Computed values

Crystal  Space group  System  Theory  γ [mJ/(mol K²)]
PdSrSb$_{3}$  I4mm  -  PBEsol+DMFT  4.275
GaNi$_{3}$Pt$_{4}$  I4/mmm  -  PBEsol+DMFT  48.624
NiPS  P2$_{1}$/c  -  PBEsol+DMFT  5.205
MoW$_{5}$N$_{6}$  P3m1  -1% isotropic strain within the (0001) plane  PBEsol+DMFT  19.46
SnNiAu$_{2}$  P4/mmm  -  PBEsol+DMFT  7.188
Ti$_{6}$Si$_{2}$BC  C2/m  +1% isotropic strain within the (001) plane  PBEsol+DMFT  18.47
Sn$_{4}$VSe$_{10}$  C2/m  -  PBEsol+DMFT  38.19
RhIrSi$_{2}$  P2$_{1}$/m  superlattice with a 1 + 1 repeat  PBEsol+DMFT  4.388
Al$_{2}$Ru  I4/mmm  (001) slab, thickness t = 4.2 Å  PBEsol+DMFT  10.485
AlCoRu  Cmcm  -0.8% isotropic strain within the (001) plane  PBEsol+DMFT  40.50
SnNbZr$_{2}$S$_{8}$  P2/m  -  PBEsol+DMFT  9.36
VTiZrHfS$_{8}$  P2/m  at the lattice parameters of HfZrTiSnS$_{8}$  PBEsol+DMFT  58.43